Simulation summary

CuGe₃La₂Pd₄ (space group No. 115) by DFT-r2SCAN => volume of the conventional unit cell (10 atoms) 191.7 Å³